Simulation summary

Q: What does DFT-r2SCAN give for SrRh6Bi4 (P-6m2)?
A: The Fermi-level density of states g(EF) in the presence of SOC is 0.51 per eV per atom.

Q: What does r²SCAN+rVV10 with HSE06 band edges give for O(As) in Ca4As3 (Pbam, no. 55) (site 4g at 0.14 0.86 0) (remark: further charges may be stable)?
A: The ZPL (h⁺ capture at q = 0) is 0.90 eV, the structural relaxation energy after a defect of charge 0 captures a hole is 0.53 eV, the average phonon energy ⟨ħω⟩ for hole trapping at a defect of charge 0 is 22 meV, the Huang–Rhys factor S (lower bound, hole capture, q = 0) is 24.0 and the classical hole capture barrier (q = 0) is 0.06 eV.

Task: estimate the DFT-r2SCAN result for Mn5Ru3 (Pmmm).
Answer: minimum Mn–Ru interatomic distance 2.59 Å and first-neighbor distance r(Mn–Mn) 2.61 Å

Q: What does LC-ωPBE give for In2GaAlP3Sb (Cm, no. 8)?
A: The mean atomic volume is 23.9 Å³ per atom.

Task: estimate the PET-MAD-S 1.6 (machine-learned potential) result for Ba4Hg2BiAsSb2 (Pm, no. 6).
Answer: heat of formation -0.97 eV/atom

Q: What does DFT-HSE06 give for Zr(Hf) in amorphous O66.67Hf16.67Si16.67 (mean over sites) (remark: this method missed its lab check; a learned potential made the glass)?
A: The vertical charge transition level above the VBM, charge +1 to 0 is 2.38 eV, the vertical (Franck–Condon) +1 → 0 transition level below the CBM is 3.57 eV, the vertical charge transition level above the VBM, charge -1 to 0 is 4.07 eV and the vertical (Franck–Condon) -1 → 0 transition level below the CBM is 1.88 eV.

Q: What does r²SCAN+rVV10 with HSE06 band edges give for Se vacancy in YMgAlSe4 (Imma) (site 8i at 0.24 0.25 1.0) (remark: further charges may be stable)?
A: The (+1/+2) CTL above the VBM is 1.31 eV, the (+1/+2) CTL below the CBM is 0.09 eV, the (0/+1) CTL above the VBM is 1.37 eV and the (0/+1) CTL below the CBM is 0.02 eV.

Task: estimate the r²SCAN+rVV10 result for KAcSiS4 (P21/m).
Answer: electron DOS effective mass 1.6 m₀, conduction-band effective DOS at 300 K 5.2e+19 per cm³, CB1–CB2 separation 0.60 eV, hole eff. mass 0.88 m₀, hole DOS effective mass 4.9 m₀ and effective DOS Nv (T = 300 K) 2.8e+20 per cm³

Task: estimate the DFT-r2SCAN result for Hf6TcFe5 (Immm, no. 71).
Answer: net spin moment 0.00 Bohr magnetons per atom

Task: estimate the DFT-r2SCAN result for Cs3RbAu4 (Pmmm, no. 47).
Answer: energy separation ΔE to the next valence band 0.89 eV

Q: What does r²SCAN+rVV10 give for a cubic ScSe(100)/cubic Rb2O(100) stack (remark: this method failed a lab check: work of separation)?
A: The work of separation per unit area is 0.319 J/m2.

Q: What does r²SCAN with HSE06 band edges give for Er(Zn) in Zn3BeS4 (I-42m, no. 121) (site 2a at 0 0 0)?
A: The ZPL (h⁺ capture at q = 0) is 3.35 eV, the structural relaxation energy after a defect of charge 0 captures a hole is 0.27 eV, the average phonon energy ⟨ħω⟩ for hole trapping at a defect of charge 0 is 37 meV, the Huang–Rhys factor S (lower bound, hole capture, q = 0) is 7.4, the classical hole capture barrier (q = 0) is 8.61 eV and the emission peak energy for radiative hole capture in charge state 0 is 3.08 eV.

Q: What does DFT-r2SCAN give for Sc5MgAl4 (P4/mmm)?
A: The real part of the relative permittivity at 633 nm is -2.7 and the imaginary part of the dielectric function at 633 nm is 28.

Task: estimate the DFT-r2SCAN result for Ca2Ag3InGa4 (P-4m2, no. 115).
Answer: electric field gradient (EFG) Vzz at calcium nuclei 1.46 ×10²¹ V/m², EFG asymmetry (Ca) 0.22, absolute value of eQV_zz/h at the calcium nucleus 1.44 MHz, Ca NQR frequency ν_NQR (highest line) 0.306 MHz, electric field gradient (EFG) Vzz at indium nuclei -4.05 ×10²¹ V/m² and EFG asymmetry (In) 0.00

Q: What does DFT-r2SCAN give for La2AgAl2 (C2/m, no. 12)?
A: The Fermi-level DOS projected onto La 5d orbitals (per eV per La atom) is 0.81, the Fermi-level DOS projected onto La 4f orbitals (per eV per La atom) is 0.097, the Fermi-level DOS projected onto Ag 4d orbitals (per eV per Ag atom) is 0.044 and the Fermi-level DOS projected onto Al 3p orbitals (per eV per Al atom) is 0.26.

Q: What does DFT-r2SCAN give for GdTb(PO4)2 (I-4m2, no. 119) (remark: 4f levels left out)?
A: The formation energy relative to the convex hull is 1 meV/atom, the ρ is 5.72 g/cc and the net magnetic moment excluding Tb 4f moments is 7 μB per formula unit.

Task: estimate the r²SCAN and r²SCAN+rVV10 result for Rb2PtCl6 (Fm-3m, no. 225).
Answer: ε(0) 5.3

Q: What does r²SCAN+U give for TiSi2O6 (C2, no. 5)?
A: The net spin moment is 0.00 Bohr magnetons per atom.

Task: estimate the DFT-HSE06 result for Sn(As) in skutterudite CoAs3.
Answer: (−1/0) CTL above the VBM 0.00 eV and (−1/0) CTL below the CBM 0.61 eV

Q: What does r²SCAN+U give for double perovskite La2ZnMnO6?
A: The minimum Mn–O interatomic distance is 1.90 Å, the minimum Zn–O interatomic distance is 2.07 Å and the minimum La–O interatomic distance is 2.41 Å.

Q: What does DFT-r2SCAN give for Tl4AgGaTe4 (I222, no. 23)?
A: The mean atomic volume is 34.8 Å³ per atom.

Q: What does DFT-r2SCAN give for Ti6InBi (Pm-3)?
A: The Fermi-level density of states g(EF) in the presence of SOC is 0.69 per eV per atom.

Task: estimate the HSE12 result for a (110) slab of Ta4Ru5Zn (P4/mmm, no. 123) (4.5 Å film).
Answer: vacuum work function 4.56 eV

Q: What does DFT-r2SCAN give for UCrB4 (Pbam, no. 55)?
A: The mean Bader atomic volume of uranium is 16.6 Å³, the mean Bader atomic volume of chromium is 9.2 Å³ and the mean Bader atomic volume of boron is 8.3 Å³.